DFT results

## TlY$_{2}$CsSe$_{4}$ [P-6m2]
HSE06 results
lowest ω$_{opt}$(Γ) (< 0 if imaginary): 34.37 cm^-1

## Sn$_{2}$Ga$_{2}$Ba [I4/mmm]
r2SCAN results
N(E$_{F}$) with SOC: 0.32 per eV per atom

## IrBa$_{2}$O$_{4}$ [P2/m]
PBEsol results
total magnetic moment per atom: 0.11 μ_B/atom

## Cr$_{5}$GaSe$_{8}$ [F-43m]
PBEsol+DMFT at 600 K with a fixed double counting results
magnetic-ion contribution to the states at the poorer edge of the DMFT gap (0 if there is no gap or a wide band sets it): 19 %